Computed values

Calculations on the ruthenium tin antimonide RuSnSb6 (C2/m) with r2SCAN+rVV10 yield a calculated band gap of 0.00 eV.
Experiment gives AgInGeSe4 (tetragonal) a band gap of 1.58 eV. Calculations on AgInGeSe4 (I-4) with HSE06 yield a calculated band gap of 2.01 eV.
With HISS+SOC, we obtain for the (100) surface of barium magnesium silver germanide BaMgAgGe2 (I-4m2) (4.5 Å thick layer) a calculated band gap of 0.00 eV.
Calculations on the indium aluminum arsenide In3Al2As5 (C2/m) (using the In3Al2P5 cell parameters) with PBEsol yield a calculated band gap of 0.00 eV.
With HLE17, we obtain for Bi2YS4I (C2/m) a calculated band gap of 1.79 eV.
Calculations on Cu2SbPS8 (C2) with GW (G₀W₀@r2SCAN) yield a calculated band gap of 1.92 eV.
Calculations on the iron cobalt silicide FeCo5Si2 (P4/mmm) with HSE06 yield a calculated band gap of 0.00 eV.
Calculations on PbIn2F4 (I4/mmm) with HSE06 yield a calculated band gap of 1.21 eV.
Calculations on the lead cadmium tin sulfide Pb2CdSn2S5 (R-3m) with HSE06 yield a calculated band gap of 0.64 eV.
Experimentally, CuAlSe2 (chalcopyrite, I-42d) has a band gap of 2.7 eV (298 K). Calculations on CuAlSe2 (Pmn21) with HSE06 (remark: doubtful) yield a calculated band gap of 0.88 eV.
With r2SCAN, we obtain for PdAu2Sn4 intermetallic (C2/m) a calculated band gap of 0.00 eV.
With HSE06, we obtain for In4NAs2Sb (R3m) ([0001] axis strained uniaxially by -2%) a calculated band gap of 0.00 eV.
Calculations on ZnNpO4 (Cmmm) with HSE06 yield a calculated band gap of 3.11 eV.
With HISS, we obtain for Mg3Sr intermetallic (Fm-3m) a calculated band gap of 0.00 eV.
With HSE06, we obtain for the cadmium mercury sulfide Cd3HgS4 (Pm-3m) a calculated band gap of 0.00 eV.
With PBEsol, we obtain for MgPd4Pt4 intermetallic (I4/mmm) a calculated band gap of 0.00 eV.